Computed values

* BiSbSe2Te [R3m]: PET-OMat-S+D3(BJ) (machine-learned potential) conventional cell volume (hexagonal axes) 435.0 Å³, number of formula units Z 3
* tetragonal Ta5W5Mo2 [P4/mmm]: r2SCAN cell volume (Z = 1) 198.7 Å³